Computed values

Task: estimate the OFR2 result for Zr2PdNi3Al2 (P3m1).
Answer: calculated band gap 0.00 eV

Q: What does hybrid DFT (HSE06) give for Ag8SF6 (R-3)?
A: The electronic permittivity is 4.63, the refractive index is 2.15, the birefringence is 0.106, the reflectance below the gap is 0.134 and the electronic polarisability is 31.2 Å³ per formula unit.

Task: estimate the DFT (r2SCAN) result for the (010) surface of ThHfTa2N6 (Pmc21).
Answer: surface energy 1.28 J/m²

Task: estimate the DFT (PBEsol) result for Ca2SnTe3 (Immm) (remark: doubtful).
Answer: static dielectric constant 39.5

Task: estimate the DFT-LDA result for CsRbBr2I4 (R-3m).
Answer: bulk modulus 20 GPa

Q: What does hybrid DFT (HSE06) give for ordered In0.5Al0.5S (I-42d)?
A: The calculated band gap is 2.31 eV.

Q: What does DFT (r2SCAN) give for CaY3Au2 (Pmc21)?
A: The shear modulus is 22 GPa and the Young's modulus is 59 GPa.

Task: estimate the r2SCAN+rVV10 with HSE06 band edges result for an O(i) center in SnB2O3F2 (P31m) (remark: further charges may be stable).
Answer: unpaired electrons (charge 0) 0.00, unpaired electrons (charge -1) 1 and unpaired electrons (charge -2) 0.00

Task: estimate the r2SCAN+rVV10 result for a Be(0001) (P63/mmc)/HfPdSn(110) (F-43m) stack.
Answer: shortest distance across 2.34 Å and interface dipole 1.25 eV

Q: What does r2SCAN with HSE06 band edges give for a V(La) center in La4Zr3O12 (P1) (1a (0.1, 0.27, 0.57), allowed μi giving the lowest defect ΔHf) (remark: further charges may be stable)?
A: The formation energy with Fermi level in mid gap is 0.79 eV.

Task: estimate the r2SCAN+rVV10 with HSE06 band edges result for the CdBr2(0001) (P63mc) [4H polytype]/CdCl2(0001) (R-3m) interface.
Answer: valence offset (film less substrate) 1.04 eV and conduction offset (film less substrate) 0.0618 eV

Q: What does hybrid DFT (HSE06) give for Cs3Tl2Br7 (I4/mmm)?
A: The calculated band gap with spin-orbit coupling is 0.00 eV.

Q: What does r2SCAN with HSE06 band edges give for a S(N) center in phenacite-type germanium nitride (6h site at (0.33, 0.3, 0.25), in equilibrium with the host's decomposition products) (remark: further charges may be stable)?
A: The formation energy with Fermi level at valence band top (charge 0) is 3.58 eV and the formation energy with Fermi level at valence band top (charge -1) is 8.08 eV.

Task: estimate the DFT (r2SCAN) result for Y2NiAg (P21/m).
Answer: states at the Fermi level 0.63 per eV per atom

Task: estimate the r2SCANh result for In4Se5S (Cm) (-2.4% uniaxial strain along [010]).
Answer: calculated band gap 1.43 eV

Q: What does DFT (r2SCAN) give for RbTaV2O8 (Pnma)?
A: The elastic constant (C11) is 36.7 GPa, the elastic constant (C12) is 9.6 GPa, the elastic constant (C13) is 11.6 GPa, the elastic constant (C22) is 135 GPa, the elastic constant (C23) is 26.9 GPa and the elastic constant (C33) is 48.6 GPa.